| Crystal | Symmetry | Theory | Cell volume [Å³] | Number of formula units Z | Volume per atom [Å³] |
|---|---|---|---|---|---|
| Zr3P | I-4 | PET-OMat-S (machine-learned potential) | 634.2 | 8 | 19.82 |